First-principles data

With DFT-r2SCAN, we obtain for Co3Ga4 (R-3m) a unit-cell volume (hexagonal axes, Z = 3) of 267.7 Å³ and a volume per atom of 12.75 Å³.
Calculations on Al5Ga3N7Sb (P3m1) with PET-OMat-S (machine-learned potential) yield a volume of the unit cell of 215.9 Å³ and a number of formula units Z of 1.
With DFT-PBE, we obtain for C5TaTi4 (I4/mmm) a volume of the unit cell (20 atoms) of 208.5 Å³.
Calculations on V2Ni3 (Cmcm) with DFT-PBEsol yield a volume of the conventional unit cell of 226.1 Å³, a number of atoms in the cell of 20 and a volume per atom of 11.30 Å³.
Calculations on CHf2Ta (P4/nmm) with DFT-r2SCAN yield a unit cell volume of 1325 Å³ and a number of atoms in the cell of 80.
Calculations on O4Pb2Sn (P1) with rVV10 yield a volume of the unit cell of 257.5 Å³, a number of formula units Z of 2 and a volume per atom of 18.39 Å³.
With r2SCAN+U, we obtain for Ca4Mn3O12Pt (P2_1/c) a conventional cell volume of 427.6 Å³ and a number of formula units Z of 2.
Calculations on AuGeZn (F-43m) with DFT-PBEsol yield a unit cell volume of 221.5 Å³ and a number of atoms in the cell of 12.
With WC, we obtain for L12 Ag3In a volume of the conventional unit cell (Z = 1) of 72.71 Å³.
Calculations on FeB-type zirconium monosilicide with PET-MAD-S 1.6 (machine-learned potential) yield a conventional cell volume of 141.6 Å³ and a number of formula units Z of 4.
With DFT-PBEsol, we obtain for Bi3OSe3 (P6_3/m) a unit cell volume (14 atoms) of 387.8 Å³ and a volume per atom of 27.70 Å³.
With PET-OMat-S (machine-learned potential), we obtain for BCu2KN2 (I4/mmm) a unit cell volume (12 atoms) of 146.6 Å³.
With rSCAN, we obtain for BiInS2 (R3m) a conventional cell volume (hexagonal axes) of 331.8 Å³, a number of atoms in the cell of 12 and a volume per atom of 27.65 Å³.
Calculations on TiS (P-6m2) with r2SCAN-L yield a unit cell volume of 29.78 Å³ and a number of formula units Z of 1.
Calculations on Ag3O (P2_1/m) with DFT-r2SCAN yield a conventional cell volume of 120.6 Å³ and a number of formula units Z of 2.
With DFT-PBEsol, we obtain for Cu2LaPt3 (P6/mmm) a cell volume V (6 atoms) of 101.8 Å³.
With DFT-r2SCAN, we obtain for Ca6OSi2 (P2_1/c) a unit-cell volume of 447.7 Å³, a number of formula units Z of 2 and a volume per atom of 24.87 Å³.
Calculations on GaPtZr (P6_3/mmc) with DFT-r2SCAN yield a volume of the conventional unit cell of 102.7 Å³ and a number of atoms in the cell of 6.
With r2SCAN+rVV10, we obtain for O7Tl2W2 (Amm2) a volume of the conventional unit cell of 325.4 Å³, a number of atoms in the cell of 22 and a volume per atom of 14.79 Å³.
Calculations on RbNpIrO6 (Imma) with DFT-r2SCAN yield a volume of the conventional unit cell of 586.4 Å³ and a number of formula units Z of 4.
Calculations on CoF6Fe (P2_1) with r2SCAN+U yield a unit-cell volume (Z = 2) of 191.5 Å³.
Calculations on AlAs4Ga4Sb (Imm2) with PET-MAD-S 1.6 (machine-learned potential) yield a cell volume V of 479.8 Å³, a number of atoms in the cell of 20 and a volume per atom of 23.99 Å³.
Calculations on MoNbTi (Fmm2) with DFT-PBE yield a unit cell volume of 202.2 Å³ and a number of atoms in the cell of 12.
With DFT-r2SCAN, we obtain for NiPd3Si4 (P21/m) a volume of the conventional unit cell of 225.4 Å³ and a number of atoms in the cell of 16.